First-principles data

Formula, Space group, Theory, "m*_DOS,h [m_0]", Effective density of states in the valence band at 300 K [cm⁻³], VB1–VB2 splitting [eV]
aluminum selenide (AlSe2), "C2/m, no. 12", r2SCAN+rVV10, 1.1, 2.9e+19, 0.30
Hf(SO4)2·4H2O, "Fddd, no. 70", r2SCAN+rVV10, 8.6, 6.3e+20, 0.00